Y₂Re₂O₇ in Fd3̄m | r²SCAN | largest atomic moment: 1.42 μB | magnetisation: 0.00 T | lead of parallel spins over the best other order: -78 meV per magnetic atom
Cu2HgO4 in I41/amd | r²SCAN | bulk over shear modulus: 4.08 | longitudinal sound speed: 3.43 km/s | transverse sound speed: 1.47 km/s | mean sound speed: 1.67 km/s | Debye temperature: 214 K | minimum lattice thermal conductivity: 0.66 W/(m K)